Computed values

## Tb<sub>3</sub>SiBr<sub>3</sub> in I4<sub>1</sub>32, cubic
r2SCAN results
phonon energy at which the cumulative resistivity at 77 K reaches 50% of its total: 9.7 meV

## AgNaC<sub>2</sub> in P4/mmm, tetragonal
PBEsol results
lowest zone-center optical phonon frequency (negative if imaginary): 90.57 cm^-1
average high-frequency dielectric constant: 4.188
direction-averaged n(0): 2.046

## WSrBa<sub>2</sub>O<sub>6</sub> in I4/m, tetragonal
r2SCAN shifted to the HSE06 gap results
refractive index at 589 nm (E ⊥ c): 2.07
n (E ∥ c, λ = 589 nm): 2.09

## Al<sub>4</sub>Nb<sub>2</sub>Zr in I4/mmm, tetragonal
SG4 results
heat of formation: -0.4 eV per atom

## SnRh<sub>3</sub>La<sub>2</sub>Ge<sub>4</sub> in P-4m2, tetragonal
r2SCAN results
average Bader volume of La: 21.5 Å3
average Bader volume of Rh: 20.6 Å3
average Bader volume of Sn: 21.6 Å3
average Bader volume of Ge: 17.8 Å3

## Zn<sub>10</sub>MgSc in Pmmm, orthorhombic
r2SCAN results
elastic shear modulus: 49.3 GPa
elastic modulus: 124 GPa
ν: 0.26
volumetric mass density: 6.36 g cm⁻³
bulk modulus: 87.0 GPa
Ranganathan–Ostoja-Starzewski anisotropy index: 0.25

## Mg5RhAu in P4/mmm
r2SCAN results
stiffness coefficient c<sub>11</sub>: 113 GPa
stiffness coefficient c<sub>12</sub>: 28.9 GPa
stiffness coefficient c<sub>13</sub>: 58.8 GPa
stiffness coefficient c<sub>33</sub>: 89.4 GPa
stiffness coefficient c<sub>44</sub>: 33.7 GPa
stiffness coefficient c<sub>66</sub>: 20.7 GPa

## NpCa<sub>2</sub>LiSe<sub>4</sub> in P2/m, monoclinic
r2SCAN+rVV10 shifted to the HSE06 gap results
zero-frequency electronic refractive index: 2.51
ion-clamped dielectric constant: 6.32
real refractive index (589 nm): 2.54
birefringence in the long-wavelength limit: 0.382
birefringence Δn at 589 nm: 0.245
direct absorption edge (α = 1 μm⁻¹): 1.19 eV

## Sc3Ag2Zn4 in C2/m
r2SCAN results
reflectance at 450 nm: 48 %
reflectance at 550 nm: 49 %
reflectance at 633 nm: 58 %
reflectance at 650 nm: 60 %

## HfSc<sub>5</sub>N<sub>6</sub> in C2/m, monoclinic
r2SCAN results
ε′(633 nm): 3.6
ε″(633 nm): 0.27

## PdLa<sub>2</sub>BaO<sub>5</sub> in P4/mbm, tetragonal
r2SCAN results
incompressibility: 123 GPa

## elpasolite Cs2NaScF6 in Fm-3m, Sc on Na's site
r2SCAN with HSE06 band edges results
(1+/2+) defect level above the top of the valence band: 7.05 eV
(1+/2+) defect level below the bottom of the conduction band: 2.40 eV
(0/1+) defect level above the top of the valence band: 8.22 eV
donor ionization energy (0/1+): 1.22 eV
acceptor ionization energy (1-/0): 8.66 eV
(1-/0) defect level below the bottom of the conduction band: 0.78 eV

## DyAsO4 in I41/amd, at 300 K
r2SCAN results
κ<sub>L</sub> along a: 10 W/m-K
lattice thermal conductivity along [010]: 10 W/m-K
lattice part of the thermal conductivity along c: 13 W/m-K

## orthorhombic BeSiN<sub>2</sub> in Pna2<sub>1</sub>, orthorhombic, W<sub>Si</sub>, 1 out of 16
r2SCAN results
remark: doubtful: two programs disagree under PBEsol
largest on-site spin moment: 0.921 Bohr magnetons

## orthorhombic PdSe<sub>2</sub>
r2SCAN+rVV10 results
barrier height for layer gliding: 8.49 meV Å⁻²
sliding energy barrier (higher value if there are two interlayer gaps): 8.49 meV Å⁻²

## Pb6S2Se3Te in C2/m
PBEsol results
cell volume per atom: 28 Å3/atom